Simulation summary

Calculations on Mg6SeS5 (C2/m, no. 12) (300 K) with r²SCAN yield a κ_L ∥ a (within one 100 nm grain) of 4.0 W m⁻¹ K⁻¹, a b-axis κ_ph within one 100 nm crystallite of 3.7 W m⁻¹ K⁻¹ and a lattice thermal conductivity along the c axis within a single 100 nm grain of 4.1 W m⁻¹ K⁻¹. With r2SCAN+U+rVV10, we obtain for TiOBr (titanium oxybromide) (Pmmn, no. 59) (300 K) a κ_L ∥ a (within one 100 nm grain) of 7.6 W m⁻¹ K⁻¹, a b-axis κ_ph within one 100 nm crystallite of 11 W m⁻¹ K⁻¹ and a lattice thermal conductivity along the c axis within a single 100 nm grain of 0.57 W m⁻¹ K⁻¹. With r2SCAN+rVV10, we obtain for In2SiTe (I-42d, no. 122) (600 K) a κ_L ∥ a (within one 100 nm grain) of 1.8 W m⁻¹ K⁻¹, a b-axis κ_ph within one 100 nm crystallite of 1.8 W m⁻¹ K⁻¹ and a lattice thermal conductivity along the c axis within a single 100 nm grain of 1.4 W m⁻¹ K⁻¹. Calculations on CoPtRuO6 (P-31c, no. 163) (600 K) with r2SCAN+U (remark: metallic, and in good metals electrons carry most of the heat; the lattice part leaves out scattering by electrons, so may be too high) yield a κ_L ∥ a (within one 100 nm grain) of 3.9 W m⁻¹ K⁻¹, a b-axis κ_ph within one 100 nm crystallite of 3.9 W m⁻¹ K⁻¹ and a lattice thermal conductivity along the c axis within a single 100 nm grain of 2.5 W m⁻¹ K⁻¹. Calculations on CdSbP (C2) (at 600 K) with r2SCAN+rVV10 yield a κ_L ∥ a (within one 100 nm grain) of 1.2 W m⁻¹ K⁻¹, a b-axis κ_ph within one 100 nm crystallite of 0.68 W m⁻¹ K⁻¹ and a lattice thermal conductivity along the c axis within a single 100 nm grain of 0.93 W m⁻¹ K⁻¹. Calculations on Ba2MnSi2O7 (P-42_1m, no. 113) (600 K) with r2SCAN+U yield a κ_L ∥ a (within one 100 nm grain) of 1.3 W m⁻¹ K⁻¹, a b-axis κ_ph within one 100 nm crystallite of 1.3 W m⁻¹ K⁻¹ and a lattice thermal conductivity along the c axis within a single 100 nm grain of 1.0 W m⁻¹ K⁻¹. Calculations on Ca2MgMoO6 (P2_1/c, no. 14) (600 K) with r²SCAN yield a κ_L ∥ a (within one 100 nm grain) of 2.4 W m⁻¹ K⁻¹, a b-axis κ_ph within one 100 nm crystallite of 2.3 W m⁻¹ K⁻¹ and a lattice thermal conductivity along the c axis within a single 100 nm grain of 2.5 W m⁻¹ K⁻¹. With r2SCAN+rVV10, we obtain for CsErSiS4 (P212121) (at 600 K) a κ_L ∥ a (within one 100 nm grain) of 0.55 W m⁻¹ K⁻¹, a b-axis κ_ph within one 100 nm crystallite of 0.74 W m⁻¹ K⁻¹ and a lattice thermal conductivity along the c axis within a single 100 nm grain of 0.27 W m⁻¹ K⁻¹. With r2SCAN+rVV10, we obtain for Ca6Te5 (C2/m, no. 12) (300 K) a κ_L ∥ a (within one 100 nm grain) of 2.9 W m⁻¹ K⁻¹, a b-axis κ_ph within one 100 nm crystallite of 2.4 W m⁻¹ K⁻¹ and a lattice thermal conductivity along the c axis within a single 100 nm grain of 3.0 W m⁻¹ K⁻¹. With r²SCAN, we obtain for CdGa4P4S (R3m, no. 160) (300 K) a κ_L ∥ a (within one 100 nm grain) of 13 W m⁻¹ K⁻¹, a b-axis κ_ph within one 100 nm crystallite of 13 W m⁻¹ K⁻¹ and a lattice thermal conductivity along the c axis within a single 100 nm grain of 2.9 W m⁻¹ K⁻¹. With r²SCAN, we obtain for CrVO4-type thallium(III) phosphate (600 K) a κ_L ∥ a (within one 100 nm grain) of 2.0 W m⁻¹ K⁻¹, a b-axis κ_ph within one 100 nm crystallite of 1.1 W m⁻¹ K⁻¹ and a lattice thermal conductivity along the c axis within a single 100 nm grain of 1.5 W m⁻¹ K⁻¹. With r²SCAN, we obtain for Na2Er2O(BO3)2 (P2_1/c, no. 14) (300 K) a κ_L ∥ a (within one 100 nm grain) of 1.0 W m⁻¹ K⁻¹, a b-axis κ_ph within one 100 nm crystallite of 1.6 W m⁻¹ K⁻¹ and a lattice thermal conductivity along the c axis within a single 100 nm grain of 1.5 W m⁻¹ K⁻¹. With r²SCAN, we obtain for LaHO (P4/nmm) (at 600 K) a κ_L ∥ a (within one 100 nm grain) of 3.8 W m⁻¹ K⁻¹, a b-axis κ_ph within one 100 nm crystallite of 3.8 W m⁻¹ K⁻¹ and a lattice thermal conductivity along the c axis within a single 100 nm grain of 3.1 W m⁻¹ K⁻¹. With r2SCAN+U, we obtain for monoclinic titanium monoxide (300 K) a κ_L ∥ a (within one 100 nm grain) of 12 W m⁻¹ K⁻¹, a b-axis κ_ph within one 100 nm crystallite of 13 W m⁻¹ K⁻¹ and a lattice thermal conductivity along the c axis within a single 100 nm grain of 10 W m⁻¹ K⁻¹. With r²SCAN, we obtain for Ca2ZnSnO5 (Cmc2_1, no. 36) (600 K) a κ_L ∥ a (within one 100 nm grain) of 3.5 W m⁻¹ K⁻¹, a b-axis κ_ph within one 100 nm crystallite of 1.6 W m⁻¹ K⁻¹ and a lattice thermal conductivity along the c axis within a single 100 nm grain of 1.2 W m⁻¹ K⁻¹. With r²SCAN, we obtain for Yb2O2(CN2) (P-3m1, no. 164) (600 K) a κ_L ∥ a (within one 100 nm grain) of 3.6 W m⁻¹ K⁻¹, a b-axis κ_ph within one 100 nm crystallite of 3.6 W m⁻¹ K⁻¹ and a lattice thermal conductivity along the c axis within a single 100 nm grain of 2.2 W m⁻¹ K⁻¹. Calculations on NaFeF3 (Cmcm) (at 300 K) with r2SCAN+U yield a κ_L ∥ a (within one 100 nm grain) of 2.6 W m⁻¹ K⁻¹, a b-axis κ_ph within one 100 nm crystallite of 1.6 W m⁻¹ K⁻¹ and a lattice thermal conductivity along the c axis within a single 100 nm grain of 2.6 W m⁻¹ K⁻¹. With r²SCAN, we obtain for AgAl3As2Se2 (P-4m2, no. 115) (300 K) a κ_L ∥ a (within one 100 nm grain) of 2.8 W m⁻¹ K⁻¹, a b-axis κ_ph within one 100 nm crystallite of 2.8 W m⁻¹ K⁻¹ and a lattice thermal conductivity along the c axis within a single 100 nm grain of 0.53 W m⁻¹ K⁻¹. With r²SCAN, we obtain for Mg2Ge2As3P (C2, no. 5) (300 K) a κ_L ∥ a (within one 100 nm grain) of 6.1 W m⁻¹ K⁻¹, a b-axis κ_ph within one 100 nm crystallite of 6.0 W m⁻¹ K⁻¹ and a lattice thermal conductivity along the c axis within a single 100 nm grain of 5.7 W m⁻¹ K⁻¹. Calculations on Ag2MgSiSe4 (I-42m, no. 121) (300 K) with r2SCAN+rVV10 yield a κ_L ∥ a (within one 100 nm grain) of 0.69 W m⁻¹ K⁻¹, a b-axis κ_ph within one 100 nm crystallite of 0.69 W m⁻¹ K⁻¹ and a lattice thermal conductivity along the c axis within a single 100 nm grain of 0.42 W m⁻¹ K⁻¹. With r2SCAN+rVV10, we obtain for CsNaS (P4/nmm) (at 300 K) a κ_L ∥ a (within one 100 nm grain) of 1.5 W m⁻¹ K⁻¹, a b-axis κ_ph within one 100 nm crystallite of 1.5 W m⁻¹ K⁻¹ and a lattice thermal conductivity along the c axis within a single 100 nm grain of 0.92 W m⁻¹ K⁻¹. Calculations on AlSiTe (R-3m, no. 166) (300 K) with r2SCAN+rVV10 yield a κ_L ∥ a (within one 100 nm grain) of 15 W m⁻¹ K⁻¹, a b-axis κ_ph within one 100 nm crystallite of 15 W m⁻¹ K⁻¹ and a lattice thermal conductivity along the c axis within a single 100 nm grain of 0.91 W m⁻¹ K⁻¹. Calculations on AgBiIn4S8 (R3m, no. 160) (300 K) with r²SCAN yield a κ_L ∥ a (within one 100 nm grain) of 1.0 W m⁻¹ K⁻¹, a b-axis κ_ph within one 100 nm crystallite of 1.0 W m⁻¹ K⁻¹ and a lattice thermal conductivity along the c axis within a single 100 nm grain of 1.2 W m⁻¹ K⁻¹. Calculations on monoclinic aluminum niobate (600 K) with r²SCAN yield a κ_L ∥ a (within one 100 nm grain) of 3.4 W m⁻¹ K⁻¹, a b-axis κ_ph within one 100 nm crystallite of 5.2 W m⁻¹ K⁻¹ and a lattice thermal conductivity along the c axis within a single 100 nm grain of 3.9 W m⁻¹ K⁻¹. Calculations on KMgP (P4/nmm) (at 300 K) with r²SCAN yield a κ_L ∥ a (within one 100 nm grain) of 4.4 W m⁻¹ K⁻¹, a b-axis κ_ph within one 100 nm crystallite of 4.4 W m⁻¹ K⁻¹ and a lattice thermal conductivity along the c axis within a single 100 nm grain of 1.5 W m⁻¹ K⁻¹. Calculations on sphene (calcium titanium silicate) (C2/c, no. 15) (300 K) with r²SCAN yield a κ_L ∥ a (within one 100 nm grain) of 3.0 W m⁻¹ K⁻¹, a b-axis κ_ph within one 100 nm crystallite of 2.5 W m⁻¹ K⁻¹ and a lattice thermal conductivity along the c axis within a single 100 nm grain of 3.2 W m⁻¹ K⁻¹. With r2SCAN+rVV10, we obtain for InGaAlSb3 (Imm2, no. 44) (300 K) a κ_L ∥ a (within one 100 nm grain) of 6.7 W m⁻¹ K⁻¹, a b-axis κ_ph within one 100 nm crystallite of 6.9 W m⁻¹ K⁻¹ and a lattice thermal conductivity along the c axis within a single 100 nm grain of 3.1 W m⁻¹ K⁻¹. Calculations on Ba4AgCuO6 (Cmcm, no. 63) (300 K) with r²SCAN yield a κ_L ∥ a (within one 100 nm grain) of 2.5 W m⁻¹ K⁻¹, a b-axis κ_ph within one 100 nm crystallite of 2.3 W m⁻¹ K⁻¹ and a lattice thermal conductivity along the c axis within a single 100 nm grain of 2.2 W m⁻¹ K⁻¹. With r2SCAN+rVV10, we obtain for Bi2AsS2 (C2/m, no. 12) (600 K) a κ_L ∥ a (within one 100 nm grain) of 0.50 W m⁻¹ K⁻¹, a b-axis κ_ph within one 100 nm crystallite of 1.4 W m⁻¹ K⁻¹ and a lattice thermal conductivity along the c axis within a single 100 nm grain of 0.54 W m⁻¹ K⁻¹. With r²SCAN, we obtain for Ca2Ag3RuO6 (C2/m, no. 12) (600 K) a κ_L ∥ a (within one 100 nm grain) of 2.3 W m⁻¹ K⁻¹, a b-axis κ_ph within one 100 nm crystallite of 2.2 W m⁻¹ K⁻¹ and a lattice thermal conductivity along the c axis within a single 100 nm grain of 3.0 W m⁻¹ K⁻¹. Calculations on Mg3Al14O24 (Cm, no. 8) (600 K) with r²SCAN yield a κ_L ∥ a (within one 100 nm grain) of 5.8 W m⁻¹ K⁻¹, a b-axis κ_ph within one 100 nm crystallite of 7.8 W m⁻¹ K⁻¹ and a lattice thermal conductivity along the c axis within a single 100 nm grain of 6.1 W m⁻¹ K⁻¹. Calculations on CsPO2S (P-1, no. 2) (300 K) with r2SCAN+rVV10 yield a κ_L ∥ a (within one 100 nm grain) of 0.45 W m⁻¹ K⁻¹, a b-axis κ_ph within one 100 nm crystallite of 0.35 W m⁻¹ K⁻¹ and a lattice thermal conductivity along the c axis within a single 100 nm grain of 0.42 W m⁻¹ K⁻¹.